GaMo<sub>4</sub>Te<sub>4</sub>Se<sub>4</sub> [F-43m] by TM (remark: doubtful: the smearing may have much effect on the result) -> spin polarisation near the Fermi level -11.93 %, largest spin moment on one atom 0.191 μB
Ta<sub>2</sub>Zr<sub>3</sub>C<sub>5</sub> [R-3m] by r²SCAN -> percent change of axes for 1 percent of volume (a) 0.34, percent change of axes for 1 percent of volume (c) 0.33
Ir<sub>2</sub>RuVO<sub>8</sub> [Immm] by SevenNet-0 (machine-learned potential) -> lowest optical phonon at the zone centre (negative if imaginary) 88.79 cm⁻¹
Ru<sub>2</sub>VTa [P4/mmm], using the ZrVRu<sub>2</sub> cell parameters by HSE06 -> theoretical band gap 0.0 eV
C<sub>10</sub>H<sub>23</sub>N<sub>2</sub>O<sub>2</sub>PS<sub>2</sub> [P-1] by r²SCAN+rVV10 -> volume 10 Å³/atom
CoAlIrO6 [P-31c] by HSE06 -> theoretical band gap 1.2 eV
RhNb<sub>2</sub>Te<sub>4</sub> [C2/m] by r²SCAN -> field gradient Vzz (Rh) 5.48 ×10²¹ V/m², field gradient's asymmetry (Rh) 0.56, field gradient Vzz (Nb) -4.17 ×10²¹ V/m², field gradient's asymmetry (Nb) 0.03, quadrupole coupling size (Nb) 32.3 MHz, highest NQR line (Nb) 5.38 MHz
amorphous Ga39Zn39In22 oxide by r²SCAN+rVV10 (remark: a learned potential made the glass) -> electronic dielectric constant 3.95, static dielectric constant 14.1
KSb [P2<sub>1</sub>/c], C dopant on a Sb site, reduced coordinates (0.32, 0.6, 0.29), position 4e by r²SCAN+rVV10 with HSE06 band edges -> zero phonon line (hole capture at charge -1) 0.98 eV, relaxation energy (hole capture at charge -1) 0.31 eV, mean phonon energy (hole capture at charge -1) 9 meV, lower bound on the Huang Rhys factor (hole capture at charge -1) 33.3, classical barrier to nonradiative capture (hole capture at charge -1) 0.35 eV, emission peak if radiative (hole capture at charge -1) 0.67 eV
AuPt<sub>2</sub>Mg<sub>3</sub> [P4/mmm] by r²SCAN -> volume 16 Å³/atom
CuBS2 [P21] by r²SCAN (remark: signs depend on the cell's orientation) -> Pockels coefficient (r61) -4.18 pm/V, Pockels coefficient (r12) -4.01 pm/V, Pockels coefficient (r22) 3.46 pm/V, Pockels coefficient (r43) -2.78 pm/V, Pockels coefficient (r63) 1.99 pm/V, Pockels coefficient (r32) -1.85 pm/V
C<sub>24</sub>H<sub>42</sub>As<sub>2</sub>Br<sub>2</sub>Pd [P-1] by r²SCAN+rVV10 -> distance to the next valence band 0.15 eV
Pt12Zn3Ge [P4/mmm] by r²SCAN -> mean Bader basin volume (Pt) 16.4 Å³, mean Bader basin volume (Zn) 9.7 Å³, mean Bader basin volume (Ge) 11.8 Å³
CeRbF<sub>5</sub> [C2/c] by r²SCAN -> formation energy -3.8 eV/atom
RhInBr<sub>6</sub> [C2] by HSE06 -> theoretical band gap 2.9 eV
MnCr<sub>4</sub> [C2/m] by r²SCAN -> electrons per atom (filled shells, Cr 3d) 5.0, band centre from the Fermi level (filled shells, Cr 3d) -2.59 eV, electrons per atom (filled shells, Mn 3d) 5.6, band centre from the Fermi level (filled shells, Mn 3d) -3.47 eV